DFT results

Task: estimate the r²SCAN+rVV10 result for orthorhombic La2NiCu [Amm2].
Answer: cell volume (8 atoms) 188.6 Å³